Computed values

r2SCAN+rVV10 run on Tl(0001) on anti-anatase-structured Mo2N(100) finished: separation work = 1.69 J m⁻², effective work of adhesion min(W_sep, 2γ_metal) = 0.938 J m⁻², contact angle (CA) = 0 degrees, interface spacing = 2.55 Å
r2SCAN+rVV10 run on P-3m1 SnSe2(0001) on C2/c LaNbO4(22-1) finished: ideal work of separation (W_sep) = 0.456 J m⁻², shortest nearest-neighbor distance across the interface = 2.62 Å, interface dipole = 0.0647 eV
r2SCAN+rVV10 run on Pm-3m FeNi3(100)/I4/mmm Ca4Bi2O(001) interface (remark: this method failed a lab check: work of separation) finished: ideal work of separation (W_sep) = 1.75 J m⁻²
r2SCAN+rVV10 run on P-4m2 AlInAs2(100) [zincblende (110)] on I-42d CuGaS2(101), fit 3 finished: ideal work of separation (W_sep) = 0.906 J m⁻², shortest nearest-neighbor distance across the interface = 2.29 Å, interface dipole = -0.0524 eV
r2SCAN+rVV10 run on Pm-3m NdZn(110) on P42/nmc HfO2(100) (remark: this method failed a lab check: work of separation) finished: ideal work of separation (W_sep) = 2.38 J m⁻²
r2SCAN+rVV10 run on Fm-3m Cu(111)/Fd-3m Si(110) interface, lattice match 4 (remark: this method failed a lab check: work of separation) finished: ideal work of separation (W_sep) = 2.85 J m⁻²
r2SCAN+rVV10 run on Fm-3m Au(100)/Pbam PbZrO3(001) interface (remark: this method failed a lab check: work of separation) finished: ideal work of separation (W_sep) = 1.12 J m⁻²
r2SCAN+rVV10 run on Fm-3m Xe(110)/Fdd2 Ag2O3(010) interface finished: ideal work of separation (W_sep) = 0.245 J m⁻², shortest nearest-neighbor distance across the interface = 2.92 Å, interface dipole = -0.760 eV